DFT results

When Al3SbAs2 (space group Cmcm) is calculated with r2SCAN, the transverse speed of sound in a polycrystal is 2.566 km/s and the elastic Debye temperature is 316.0 K.

We ran MACE-MPA-0 (machine-learned potential) on an ordered Hf$_{0.8}$Zr$_{0.2}$Co(110) slab (space group No. 123) (4.4 Å film) and found that its surface energy is 1.51 J/m².

We ran r2SCAN on AsInPd$_5$ (space group No. 123) and found that its plasma energy (a) is 3.1 eV and its plasma energy (c) is 3.6 eV.

We ran r2SCAN on VW5Mo2 (space group I4/mmm) and found that its elastic constant (C11) is 519 GPa, its elastic constant (C12) is 185 GPa, its elastic constant (C13) is 184 GPa, its elastic constant (C33) is 518 GPa, its elastic constant (C44) is 124 GPa and its elastic constant (C66) is 124 GPa.

We ran r2SCAN+U on MgV(CO3)2 (space group R-3) (at 600 K) and found that its median free path (heat carriers) is 12 nm, its median speed (heat carriers) is 3.8 km/s and its median lifetime (heat carriers) is 3.0 ps.

When the point defect Ga$_\text{i}$ in CuPt-ordered In$_{0.5}$Ga$_{0.5}$P (in the growth that favours it most) is calculated with r2SCAN with HSE06 band edges (remark: further charges may be stable), the formation energy with Fermi level at valence band top (charge +3) is 1.26 eV, the formation energy with Fermi level at valence band top (charge +2) is 1.65 eV, the formation energy with Fermi level at valence band top (charge +1) is 2.23 eV and the formation energy with Fermi level at valence band top (charge 0) is 3.71 eV.

We ran r2SCAN + spin-orbit coupling on n-type carriers in Mg$_2$O$_6$TeZn (space group No. 146) and found that its highest power factor over relaxation time (300 K) is 2.5 ×10¹⁰ W/(m K² s), its highest power factor over relaxation time (600 K) is 6.9 ×10¹⁰ W/(m K² s) and its highest power factor over relaxation time (900 K) is 12 ×10¹⁰ W/(m K² s).

We ran HSE06 on the point defect F$_\text{O}$ in Al$_{25}$Si$_{12.5}$O$_{62.5}$ glass (remark: this method failed its lab check; a learned potential made the glass; HSE06 spreads holes too much in silica; the carrier often lies away from the defect) and found that its standard deviation over sites of the transition level above valence band (+1/0) is 0.42 eV.